[r²SCAN] alpha-uranium trioxide in P-3m1: formation energy from the elements = -3.2 eV atom⁻¹; vs lab value: UO3 (phase not stated): formation enthalpy -1263.6 kJ/mol, or -3.2741 eV/atom (298 K)
[r2SCAN+rVV10] melt-quenched amorphous As21Sb16Te13Se50 (at.%): density ρ = 4.989 g/cm3, average bond distance = 2.561 Å, formation energy relative to the pure elements = -0.064 eV atom⁻¹
[r2SCAN+rVV10 with HSE06 band edges] P-3m1 Nd2O3(0001) on F-43m GaAs(111)B (remark: 4f levels left out): valence band offset Ev(Nd2O3) − Ev(GaAs) = -2.21 eV, conduction band offset Ec(Nd2O3) − Ec(GaAs) = 1.76 eV
[r²SCAN] Ba3Bi(BO3)3 in R-3, at 300 K: wavenumber below which vibrational modes carry 50% of the heat current = 37 cm^-1, wavenumber below which vibrational modes carry 90% of the heat current = 124 cm^-1
[r²SCAN] Ba2Pd6InBi in C2/m: electronic density of states N(EF) with SO coupling = 0.49 per eV per atom
[r²SCAN] Li6AuSn in R-3m: real part of the dielectric function at 633 nm = -10, absorptive part ε2 of the complex permittivity for 633 nm light = 17
[r²SCAN] GaAl4AsSb4 in R3m, +3% biaxial strain in the (0001) plane, other dimensions held: energy relative to the unstrained structure = 20.49 meV per atom, mean in-plane stress (negative in compression) = 3.640 GPa
[r²SCAN] TiV2Pd8 in C2/m: mean atoms-in-molecules (AIM) basin volume for Ti = 9.6 Å³, mean atoms-in-molecules (AIM) basin volume for V = 10.3 Å³, mean atoms-in-molecules (AIM) basin volume for Pd = 16.4 Å³
[r2SCAN+U] Cs3Ag2PuCl8 in C2/m: V/N = 35 Å^3/atom
[r2SCAN+U+rVV10] Mo7SeBr16Cl8 in Cm: formation energy from the elements = -0.9 eV atom⁻¹
[r²SCAN] (01-12)-oriented Ta2Fe3Ge2 surface in R3m, no spin (remark: may be polar): γ_surf = 2.8 J m⁻²
[r²SCAN] La2Ti4PdRh3 in Amm2: V/N = 20 Å^3/atom
[r²SCAN] AgBi2CuO2Se2 in P-4m2 (remark: has imaginary modes): ion-clamped dielectric constant = 11.8, refraction index = 3.44, birefringence magnitude = 0.205, normal-incidence reflectivity from ε∞ = 0.302, electronic part of the polarisability (αel) = 27.3 Å³ per formula unit, highest polar LO phonon frequency = 491 cm^-1
[r2SCAN+rVV10] Bi4Te3(10-14) (R-3m)/PbSe(111) (Fm-3m): work of separation = 0.401 J m⁻², shortest nearest-neighbour distance across the interface = 3.30 Å, interfacial dipole = 0.452 eV
[r2SCAN+rVV10] Ac2NI2Cl in Ibam, at 600 K: wavenumber below which vibrational modes carry 50% of the heat current = 43 cm^-1, wavenumber below which vibrational modes carry 90% of the heat current = 361 cm^-1
[r2SCAN+U] YUSi2O8 in I-4m2: absolute value of the spin moment μS at the U site (SOC included) = 0.81 μ_B
[r²SCAN] BiIn2WO8 in Cmmm: average Bi Bader charge = 2.29 e, average In Bader charge = 2.04 e, average W Bader charge = 3.14 e, average O Bader charge = -1.19 e
[r²SCAN] MnRhAs2 in P-3m1: K0 = 108 GPa
[HSE06] barium nickelate (BaNiO3) in R-3m: calculated bandgap = 1.8 eV
[r²SCAN] wurtzite GaN in P63mc, P on N's site next to interstitial Li: binding energy of the complex (positive = bound) for (P(N)–Li(i))^{•} from P(N)^{×} + Li(i)^{•} = 0.24 eV
[HSE06+D3] C6H4BrNO in P21/c, at 6 GPa: calculated bandgap = 3.8 eV
[r2SCAN+rVV10] Ba2Bi3 in P4/mbm: ε2 at 0.5 eV excluding the intraband (Drude) term = 18, ε2 at 0.75 eV excluding the intraband (Drude) term = 24, ε2 at 1 eV excluding the intraband (Drude) term = 30, ε2 at 1.25 eV excluding the intraband (Drude) term = 18, ε2 at 1.5 eV excluding the intraband (Drude) term = 15, ε2 at 2 eV excluding the intraband (Drude) term = 12
[r²SCAN] PuVO5 in C2/c: magnetic moment per atom = 0.4 μB/atom
[r²SCAN] Er2Te4O11 in C2/c: electron effective mass me* at 6° from c = 1.8 m_e, electron effective mass along [010] = 2.2 m_e, electron effective mass at 6° from the normal to the bc plane = 4.1 m_e